DFT results

compound, method, result
YN (100)/Ba2MgWO6 (100) interface, r2SCAN+rVV10, work of interfacial separation 1.60 J m⁻²; shortest interfacial contact distance 2.01 Å; interface dipole potential step ΔV -1.36 eV
"Co2Si (101)/ScSi (010) interface, coincidence cell 2", r2SCAN+rVV10, work of interfacial separation 3.25 J m⁻²; shortest interfacial contact distance 2.28 Å; Φ(Co2Si) − Φ(ScSi) 2.35 eV
InN (11-20)/Ba2ZnAs2 (110) interface, r2SCAN+rVV10, work of interfacial separation 0.915 J m⁻²; shortest interfacial contact distance 2.68 Å; interface dipole potential step ΔV 2.19 eV
SiC (110) [F-43m]/CaO2 (001) interface, r2SCAN+rVV10, work of interfacial separation 1.99 J m⁻²; shortest interfacial contact distance 1.53 Å; interface dipole potential step ΔV 0.76 eV